RuIr₃ in Pmmm / PET-OMAD-S (machine-learned potential) / energy relative to the I4/mmm phase 3.30 meV atom⁻¹